Simulation summary

- monoclinic ZrTi₂Pd₄P₄ (space group Pm, No. 6): r²SCAN elastic constant (C44) 75.0 GPa, elastic constant (C55) 64.9 GPa, elastic constant (C66) 83.7 GPa, elastic constant (C15) 4.3 GPa, elastic constant (C25) -6.1 GPa, elastic constant (C35) 7.7 GPa
- orthorhombic Cd₅SSe₃Te (space group Imm2, No. 44): SG4 volume 28.6 Å³ per atom
- urea (CH4N2O) (space group P-421m), at 6 GPa: TASK hole mass (harmonic mean over directions) 4.810 m_e
- monoclinic IrSb₂ (space group P2₁/c, No. 14): r²SCAN lattice thermal conductivity along a at 300 K by the Boltzmann equation in r2SCAN 17.77 W/(m K), lattice thermal conductivity along b at 300 K by the Boltzmann equation in r2SCAN 19.44 W/(m K), lattice thermal conductivity along c at 300 K by the Boltzmann equation in r2SCAN 19.47 W/(m K), free path beyond which half of the heat is carried at 300 K by the Boltzmann equation in r2SCAN 96.3 nm, mean lattice thermal conductivity with one isotope of each element at 300 K by the Boltzmann equation in r2SCAN 18.52 W/(m K), share of the heat-carrying phonons' scattering that is by four-phonon collisions at 300 K by the Boltzmann equation in r2SCAN 3.6 %
- monoclinic K₂Gd₄Cu₄S₉ (space group C2/m, No. 12): HSE06 calculated least direct gap 1.97 eV
- monoclinic Zn₂WO₄ (space group C2/c, No. 15): r2SCAN+U field gradient Vzz (Zn) -10.6 ×10²¹ V/m², field gradient's asymmetry (Zn) 0.30, quadrupole coupling size (Zn) 31.2 MHz, highest NQR line (Zn) 9.18 MHz, field gradient Vzz (W) 17.5 ×10²¹ V/m², field gradient's asymmetry (W) 0.93
- V2O5 (space group P4/n): r2SCAN+rVV10 density 3.54 g/cm³, energy above competing phases 34 meV/atom, cohesive energy 5.92 eV/atom; vs experiment: V2O5 (Pmmn): density 3.357 g/cm³, cohesive energy 5.6292 eV per atom (0 K)
- tetragonal LaAgMoWO₈ (space group I4̄, No. 82): PBEsol (remark: doubtful) hole mass (harmonic mean over directions) 5.299 m_e